In5PS4Cl2 (Amm2)
functional: LAK
unit-cell volume (Z = 2): 756.8 Å³

TaV5Mo2 (I4/mmm)
functional: r²SCAN
volume of the conventional unit cell (Z = 2): 232.0 Å³

TbAu2TlAs2 (P63/mmc)
functional: r²SCAN
cell volume: 290.3 Å³
number of formula units Z: 2

CaBiO2I (Cmcm)
functional: HSE06
cell volume V: 435.2 Å³
number of atoms in the cell: 20

YBiSe3 (R3m)
functional: r2SCAN+rVV10
unit cell volume (hexagonal axes): 428.2 Å³
number of atoms in the cell: 15

HfTiNbSn (P4mm)
functional: r²SCAN
unit cell volume: 78.03 Å³
number of formula units Z: 1

copper selenophosphate (Pmn21)
functional: HSE06
cell volume V: 333.1 Å³
number of formula units Z: 2

CoCu3Al6 (P3m1)
functional: r²SCAN
volume of the conventional unit cell: 141.6 Å³
number of formula units Z: 1

CsRb2ReO4 (P-42c)
functional: SevenNet-0 (machine-learned potential)
volume of the unit cell (16 atoms): 374.7 Å³

Y3Co2Ga (P4/mmm)
functional: HSE06
conventional cell volume: 128.9 Å³
number of formula units Z: 1

NbAu2 (P6/mmm)
functional: vdW-DF-cx
unit cell volume: 50.76 Å³
number of formula units Z: 1

C4H5N3O2 (P1)
functional: rVV10
cell volume V: 129.7 Å³
number of atoms in the cell: 14